First-principles data

CuZrSi [I4/mmm, No. 139] | r2SCAN meta-GGA | volume of the unit cell (Z = 4) 187.1 Å³
RbAs3O4Cl2 [P1, No. 1] | r2SCANh | volume of the unit cell 233.3 Å³ | number of atoms in the cell 10
B6P [R-3m] | r2SCAN meta-GGA | volume of the unit cell (hexagonal axes) 365.8 Å³ | number of formula units Z 6
Al5Ni6Si [Cmmm, No. 65] | r2SCAN+rVV10 | volume of the unit cell 275.7 Å³ | number of atoms in the cell 24 | volume per atom 11.49 Å³
NbW [Pm-3m, No. 221] | DFT (PBE) | volume of the unit cell 34.06 Å³ | number of atoms in the cell 2
CoMn2Si [F-43m, No. 216] | rSCAN | volume of the unit cell 195.5 Å³ | number of formula units Z 4
Ba3B2Ti3O12 [P-62m, No. 189] | DFT (PBEsol) | volume of the unit cell 252.1 Å³ | number of formula units Z 1
InWO3 [Fd-3m] | r2SCAN meta-GGA | volume of the unit cell (80 atoms) 1146 Å³ | volume per atom 14.33 Å³
Al2Cu4Pt [C2/m, No. 12] | r2SCAN meta-GGA | volume of the unit cell (Z = 2) 178.9 Å³
TaZr [P-3m1, No. 164] | rSCAN | volume of the unit cell (Z = 2) 81.92 Å³
Ru2PtNi [P2/m] | DFT (PBE) | volume of the unit cell (4 atoms) 54.44 Å³
RhYF6 [R-3, No. 148] | SevenNet-0 (machine-learned potential) | volume of the unit cell (hexagonal axes, Z = 3) 374.1 Å³